compound	symmetry	functional	remark	magnetic moment [μB/formula unit]
Pt₅Cd	No. 123	r²SCAN	the magnetic order is undecided	0.00
NaCaSiO₃(OH)	No. 4	r2SCAN+rVV10	-	0.00
Cr₃Co₄Ge₂	No. 164	r²SCAN	another spin order may be lower	8.89
NiCr2O4	Fd-3m	vdW-DF2	-	4.00
Ir₃PdFe₃	No. 146	PBEsol	doubtful; another spin order may be lower	8.43
Ac₃Cu₄Si₄	No. 115	r²SCAN	-	0.00
namansilite (NaMnSi₂O₆)	-	HISS	-	4.0
NaGeBO4	I-4	HSE06	-	0.00
Rb₂AgTiF₆	No. 225	r2SCAN+rVV10	another spin order may be lower	1.0
LaV₃Sb₄	No. 8	r²SCAN	-	0.00
MgMnTeO₆	No. 149	LDA	not the ground state	3.00
ReCl₆	No. 148	SCAN	doubtful: the run may have ended in a false, metastable or unconverged electronic or spin state	0.00